Task: estimate the self-consistent phonons (a learned potential corrected by r²SCAN, on DFT's structure as the potential relaxed it when warm) result for Ge₁₃Si₄ (Fd3̄m) (temperature: 300).
Answer: static frequency of the softest supercell mode at 300 K from SCPH with an r2SCAN-corrected MLIP 54 cm-1, static ω of the softest cell-doubling phonon (T = 300 K, SCPH, r²SCAN-corrected ML potential) 54 cm-1, lowest static optical phonon frequency at Γ (SCPH, r²SCAN-corrected potential, 300 K) 79 cm-1, anharmonicity score σ^A at 300 K from SCPH using an r2SCAN-corrected MLIP 0.16, V(300 K) from SCPH with an ML potential corrected to r²SCAN 25.53 Å³ per atom and F_vib(300 K, SCPH, r2SCAN-corrected MLIP) -1.9 meV/atom